First-principles data

LaPt10Bi in Pmmm
functional: r²SCAN
plasma frequency: 4.10 eV
rms Fermi velocity: 4.20 ×10⁵ m/s
resistivity times mean free path: 13.1 ×10⁻¹⁶ Ω m²
lowest plasma frequency: 3.59 eV
highest plasma frequency: 4.88 eV
resistivity times mean free path along best axis: 9.21 ×10⁻¹⁶ Ω m²

SrAg2In3 in C2/m
functional: r²SCAN
plasma frequency: 4.24 eV
rms Fermi velocity: 7.24 ×10⁵ m/s
resistivity times mean free path: 20.9 ×10⁻¹⁶ Ω m²
lowest plasma frequency: 2.94 eV
highest plasma frequency: 5.23 eV
resistivity times mean free path along best axis: 13.8 ×10⁻¹⁶ Ω m²

Ca2Pt2As in Immm
functional: r²SCAN
plasma frequency: 4.05 eV
rms Fermi velocity: 9.22 ×10⁵ m/s
resistivity times mean free path: 28.9 ×10⁻¹⁶ Ω m²
lowest plasma frequency: 0.48 eV
highest plasma frequency: 6.84 eV
resistivity times mean free path along best axis: 10.2 ×10⁻¹⁶ Ω m²

Pd8InP2 in C2/m
functional: r²SCAN
plasma frequency: 3.88 eV
rms Fermi velocity: 5.24 ×10⁵ m/s
resistivity times mean free path: 18.1 ×10⁻¹⁶ Ω m²
lowest plasma frequency: 3.54 eV
highest plasma frequency: 4.13 eV
resistivity times mean free path along best axis: 16.3 ×10⁻¹⁶ Ω m²

Sr3TiNb2O9 in P-3m1
functional: r2SCAN+U
plasma frequency: 3.90 eV
rms Fermi velocity: 5.67 ×10⁵ m/s
resistivity times mean free path: 18.6 ×10⁻¹⁶ Ω m²
lowest plasma frequency: 3.84 eV
highest plasma frequency: 3.93 eV
resistivity times mean free path along best axis: 18.4 ×10⁻¹⁶ Ω m²

SrLaMn2O6 in I-42m
functional: r2SCAN+U
plasma frequency: 3.22 eV
rms Fermi velocity: 6.28 ×10⁵ m/s
resistivity times mean free path: 31.6 ×10⁻¹⁶ Ω m²
lowest plasma frequency: 2.99 eV
highest plasma frequency: 3.64 eV
resistivity times mean free path along best axis: 28.8 ×10⁻¹⁶ Ω m²

Ta6WAl in Pm-3
functional: r²SCAN
plasma frequency: 3.17 eV
rms Fermi velocity: 2.82 ×10⁵ m/s
resistivity times mean free path: 15.1 ×10⁻¹⁶ Ω m²

Sr2InGe in Amm2
functional: r²SCAN
plasma frequency: 2.21 eV
rms Fermi velocity: 4.70 ×10⁵ m/s
resistivity times mean free path: 47.6 ×10⁻¹⁶ Ω m²
lowest plasma frequency: 0.79 eV
highest plasma frequency: 3.52 eV
resistivity times mean free path along best axis: 19.0 ×10⁻¹⁶ Ω m²

RhIr2Pt6 in Fmmm
functional: r²SCAN
plasma frequency: 6.76 eV
rms Fermi velocity: 4.36 ×10⁵ m/s
resistivity times mean free path: 5.32 ×10⁻¹⁶ Ω m²
lowest plasma frequency: 6.43 eV
highest plasma frequency: 6.92 eV
resistivity times mean free path along best axis: 5.08 ×10⁻¹⁶ Ω m²

Co3NiRh4 in I4/mmm
functional: r²SCAN
plasma frequency: 6.65 eV
rms Fermi velocity: 5.04 ×10⁵ m/s
resistivity times mean free path: 6.69 ×10⁻¹⁶ Ω m²
lowest plasma frequency: 6.28 eV
highest plasma frequency: 6.84 eV
resistivity times mean free path along best axis: 6.12 ×10⁻¹⁶ Ω m²

La8PdPt5 in I-4
functional: r²SCAN
plasma frequency: 1.78 eV
rms Fermi velocity: 1.78 ×10⁵ m/s
resistivity times mean free path: 30.8 ×10⁻¹⁶ Ω m²
lowest plasma frequency: 1.76 eV
highest plasma frequency: 1.79 eV
resistivity times mean free path along best axis: 30.6 ×10⁻¹⁶ Ω m²

Ag2AuSb in P4/mmm
functional: r²SCAN
plasma frequency: 7.49 eV
rms Fermi velocity: 11.9 ×10⁵ m/s
resistivity times mean free path: 10.7 ×10⁻¹⁶ Ω m²
lowest plasma frequency: 6.91 eV
highest plasma frequency: 7.77 eV
resistivity times mean free path along best axis: 10.2 ×10⁻¹⁶ Ω m²

Nb3Se4S2 in P3m1
functional: r2SCAN+rVV10
plasma frequency: 1.46 eV
rms Fermi velocity: 2.10 ×10⁵ m/s
resistivity times mean free path: 59.2 ×10⁻¹⁶ Ω m²
lowest plasma frequency: 0.98 eV
highest plasma frequency: 1.65 eV
resistivity times mean free path along best axis: 46.5 ×10⁻¹⁶ Ω m²

MgRhCuIn in F-43m
functional: r²SCAN
plasma frequency: 7.10 eV
rms Fermi velocity: 8.55 ×10⁵ m/s
resistivity times mean free path: 8.60 ×10⁻¹⁶ Ω m²

Hf3NiPd2GaAl2 in Amm2
functional: r²SCAN
plasma frequency: 3.07 eV
rms Fermi velocity: 5.04 ×10⁵ m/s
resistivity times mean free path: 26.7 ×10⁻¹⁶ Ω m²
lowest plasma frequency: 0.97 eV
highest plasma frequency: 5.12 eV
resistivity times mean free path along best axis: 9.66 ×10⁻¹⁶ Ω m²

Pd6SnSb in P4/mmm
functional: r²SCAN
plasma frequency: 3.77 eV
rms Fermi velocity: 4.36 ×10⁵ m/s
resistivity times mean free path: 16.8 ×10⁻¹⁶ Ω m²
lowest plasma frequency: 3.25 eV
highest plasma frequency: 4.00 eV
resistivity times mean free path along best axis: 14.5 ×10⁻¹⁶ Ω m²

Mg5InGa in P4/mmm
functional: r²SCAN
plasma frequency: 6.15 eV
rms Fermi velocity: 10.1 ×10⁵ m/s
resistivity times mean free path: 14.0 ×10⁻¹⁶ Ω m²
lowest plasma frequency: 6.05 eV
highest plasma frequency: 6.34 eV
resistivity times mean free path along best axis: 13.2 ×10⁻¹⁶ Ω m²

Sc4Ru5In in P4/mmm
functional: r²SCAN
plasma frequency: 5.66 eV
rms Fermi velocity: 4.82 ×10⁵ m/s
resistivity times mean free path: 8.99 ×10⁻¹⁶ Ω m²
lowest plasma frequency: 3.75 eV
highest plasma frequency: 6.40 eV
resistivity times mean free path along best axis: 7.30 ×10⁻¹⁶ Ω m²

Ca8Mg2Sn in Immm
functional: r²SCAN
plasma frequency: 2.38 eV
rms Fermi velocity: 3.44 ×10⁵ m/s
resistivity times mean free path: 31.9 ×10⁻¹⁶ Ω m²
lowest plasma frequency: 2.00 eV
highest plasma frequency: 2.74 eV
resistivity times mean free path along best axis: 23.9 ×10⁻¹⁶ Ω m²

Ag4Sn2Te5 in R-3m
functional: r2SCAN+rVV10
plasma frequency: 2.50 eV
rms Fermi velocity: 3.80 ×10⁵ m/s
resistivity times mean free path: 33.7 ×10⁻¹⁶ Ω m²
lowest plasma frequency: 1.59 eV
highest plasma frequency: 2.85 eV
resistivity times mean free path along best axis: 26.6 ×10⁻¹⁶ Ω m²

Sr2Pt3Ge in R-3m
functional: r²SCAN
plasma frequency: 5.27 eV
rms Fermi velocity: 6.48 ×10⁵ m/s
resistivity times mean free path: 12.4 ×10⁻¹⁶ Ω m²
lowest plasma frequency: 4.29 eV
highest plasma frequency: 6.83 eV
resistivity times mean free path along best axis: 8.08 ×10⁻¹⁶ Ω m²

Ti3Pd4Cu2 in C2/c
functional: r²SCAN
plasma frequency: 2.05 eV
rms Fermi velocity: 2.07 ×10⁵ m/s
resistivity times mean free path: 28.1 ×10⁻¹⁶ Ω m²
lowest plasma frequency: 1.50 eV
highest plasma frequency: 2.31 eV
resistivity times mean free path along best axis: 22.0 ×10⁻¹⁶ Ω m²

Zr3Al5 in I4/mmm
functional: r²SCAN
plasma frequency: 4.21 eV
rms Fermi velocity: 5.46 ×10⁵ m/s
resistivity times mean free path: 15.8 ×10⁻¹⁶ Ω m²
lowest plasma frequency: 3.31 eV
highest plasma frequency: 4.59 eV
resistivity times mean free path along best axis: 13.5 ×10⁻¹⁶ Ω m²

TaFeCoGa in F-43m
functional: r²SCAN
plasma frequency: 3.66 eV
rms Fermi velocity: 4.88 ×10⁵ m/s
resistivity times mean free path: 18.7 ×10⁻¹⁶ Ω m²

Hf3NiRhAuAl3 in P-6
functional: r²SCAN
plasma frequency: 3.17 eV
rms Fermi velocity: 5.46 ×10⁵ m/s
resistivity times mean free path: 27.5 ×10⁻¹⁶ Ω m²
lowest plasma frequency: 0.75 eV
highest plasma frequency: 5.38 eV
resistivity times mean free path along best axis: 9.60 ×10⁻¹⁶ Ω m²

Y6In2N in Fm-3m
functional: r²SCAN
plasma frequency: 2.45 eV
rms Fermi velocity: 2.64 ×10⁵ m/s
resistivity times mean free path: 23.8 ×10⁻¹⁶ Ω m²
spin polarisation of current: 2 %

La2Pt9Ga16 in Immm
functional: r²SCAN
plasma frequency: 4.24 eV
rms Fermi velocity: 6.21 ×10⁵ m/s
resistivity times mean free path: 18.3 ×10⁻¹⁶ Ω m²
lowest plasma frequency: 2.35 eV
highest plasma frequency: 6.11 eV
resistivity times mean free path along best axis: 9.60 ×10⁻¹⁶ Ω m²

Mg3In4Ga2 in C2/c
functional: r²SCAN
plasma frequency: 5.43 eV
rms Fermi velocity: 8.14 ×10⁵ m/s
resistivity times mean free path: 14.6 ×10⁻¹⁶ Ω m²
lowest plasma frequency: 4.74 eV
highest plasma frequency: 6.08 eV
resistivity times mean free path along best axis: 12.2 ×10⁻¹⁶ Ω m²

Zr2MnAl in P4/mmm
functional: r²SCAN
plasma frequency: 2.93 eV
rms Fermi velocity: 3.41 ×10⁵ m/s
resistivity times mean free path: 21.7 ×10⁻¹⁶ Ω m²
lowest plasma frequency: 1.90 eV
highest plasma frequency: 3.33 eV
resistivity times mean free path along best axis: 16.8 ×10⁻¹⁶ Ω m²

Ta4FeAl in P4/mcc
functional: r²SCAN
plasma frequency: 1.76 eV
rms Fermi velocity: 1.71 ×10⁵ m/s
resistivity times mean free path: 29.2 ×10⁻¹⁶ Ω m²
lowest plasma frequency: 1.67 eV
highest plasma frequency: 1.80 eV
resistivity times mean free path along best axis: 27.7 ×10⁻¹⁶ Ω m²

Y8InSb3Te4 in R-3m
functional: r2SCAN+rVV10
plasma frequency: 3.28 eV
rms Fermi velocity: 6.55 ×10⁵ m/s
resistivity times mean free path: 30.4 ×10⁻¹⁶ Ω m²
lowest plasma frequency: 3.24 eV
highest plasma frequency: 3.30 eV
resistivity times mean free path along best axis: 30.0 ×10⁻¹⁶ Ω m²

RbSr2F6 in Fmmm
functional: r²SCAN
plasma frequency: 1.46 eV
rms Fermi velocity: 2.43 ×10⁵ m/s
resistivity times mean free path: 56.3 ×10⁻¹⁶ Ω m²
lowest plasma frequency: 0.03 eV
highest plasma frequency: 2.51 eV
resistivity times mean free path along best axis: 19.0 ×10⁻¹⁶ Ω m²